DFT results

Formula & Symmetry & Functional & Bulk modulus B [GPa] & experiment \\
\hline
copper(I) tetrathiophosphate & Pmn2$_1$, orthorhombic & r²SCAN+rVV10 & 92 & - \\
CdCu$_6$In & P-6m2, hexagonal & GGA-PBEsol & 132 & - \\
ZnSbF$_5$ & Cc, monoclinic & r²SCAN & 18 & - \\
In$_2$TiSe$_5$ & P-1, triclinic & r²SCAN+rVV10 & 48 & - \\
CaFePtSi$_2$ & I-4m2, tetragonal & HSE & 130 & - \\
SrMgSe$_2$ & R3m, rhombohedral & PET-MAD-S 1.6 (machine-learned potential) & 52 & - \\
Ce$_2$Co$_3$Si$_5$ & Ibam, orthorhombic & r²SCAN & 145 & - \\
Hg$_3$ZnSe$_3$Te & R3m, rhombohedral & optPBE-vdW & 40 & - \\
CdCr$_2$VO$_6$ & R3, rhombohedral & GGA-PBEsol & 204 & - \\
ScCuAl4Ge2 & R-3m & PET-OMat-S (machine-learned potential) & 82 & - \\
Li$_2$Ni$_{12}$P$_7$ & P-6, hexagonal & r²SCAN & 169 & - \\
La$_3$GeBi & Cmcm, orthorhombic & r²SCAN+rVV10 & 46 & - \\
Ti10Sn6B & P-31m & r²SCAN & 117 & - \\
RbYTe$_2$ & P-3m1, trigonal & MACE-MPA-0 (machine-learned potential) & 25 & - \\
Ta$_2$TiSi$_3$C$_6$ & P3m1, trigonal & HISS & 222 & - \\
WMnFeAl & F-43m, cubic & BEEF-vdW & 243 & - \\
Tm$_6$CoBi$_2$ & P-62m, hexagonal & r²SCAN+rVV10 & 67 & - \\
Fe$_2$Ni$_5$Ga & Fmmm, orthorhombic & r²SCAN & 197 & - \\
TaCoSi & Pnma, orthorhombic & GGA-PBEsol & 251 & - \\
CuHgSbSe$_3$ & Cc, monoclinic & r²SCAN+rVV10 & 35 & - \\
YRhIn & P-62m, hexagonal & r²SCAN & 106 & - \\
BaMnSnF$_6$ & P3, trigonal & r²SCAN+U & 50 & - \\
InAsSe3 & P21/m & r²SCAN+rVV10 & 36 & - \\
Ti$_2$AlC MAX phase & - & revTPSS & 146 & bulk modulus = 144 GPa (MAX phase) \\
SrZnHf$_2$N$_4$ & Cmcm, orthorhombic & r²SCAN & 173 & - \\
beryllium perrhenate & P-3m1, trigonal & r²SCAN & 37 & - \\
Sr$_4$FePtO$_8$ & Cmmm, orthorhombic & r²SCAN+U & 118 & - \\
Sr2LaAgTe4 & P2/m & r²SCAN+rVV10 & 42 & - \\
Ru$_2$Ni$_3$Ag & P4/mmm, tetragonal & r²SCAN & 215 & - \\
BaRhAs & P6$_3$/mmc, hexagonal & r²SCAN+rVV10 & 77 & - \\
Mn$_4$(C$_2$O$_4$)(PO$_4$)$_2$·2H$_2$O & P2$_1$/c, monoclinic & r²SCAN+U+rVV10 & 68 & - \\
SnGeTe2 & Cm & r²SCAN & 28 & - \\